DFT results

Compound	Space group	Method	Unit cell volume (25 atoms) [Å³]
trigonal Hf14Zr2C9	P3m1, #156	DFT-PBEsol	384.5